Calculated properties

We ran r2SCAN meta-GGA on Cr5B2 (I4/mcm) and found that its formation energy is -0.06 eV per atom.

We ran PBEsol+SOC on LaOs2Si2 (I4/mmm) and found that its phonon energy below which half of the resistivity at 77 K lies is 13 meV.